At the dielectric-dependent PBE0 level, a film of amorphous Al0.6La0.4O1.5 on GaN (remark: a learned potential made the glass) shows a calculated E_g (insulator) of 6.32 eV.

At the r²SCAN level, VCa7N6 (No. 60) shows a m_e* (DOS) of 4.9 m₀, a N_C (300 K) of 2.8e+20 cm⁻³, an energy offset of the next same-spin conduction band of 0.00 eV, an effective mass of holes of 5.7 m₀, a DOS effective mass m*_DOS (holes) of 5.6 m₀ and an effective DOS N_v (T = 300 K) of 3.3e+20 cm⁻³.

According to r²SCAN, InSc3N2 (No. 194) has a free-carrier plasma frequency of 4.11 eV, a Fermi velocity v_F (rms) of 5.34 ×10⁵ m/s, a ρλ of 16.6 ×10⁻¹⁶ Ω m², an ω_p,min of 1.09 eV, a largest principal plasma frequency of 4.98 eV and a product of bulk resistivity and mean free path (ρ_0λ) along the optimal axis of 11.4 ×10⁻¹⁶ Ω m².

At the r²SCAN level, Cu2Cr3GeS8 (R-3m) shows a largest sphere-integrated spin magnetisation of 2.68 Bohr magnetons.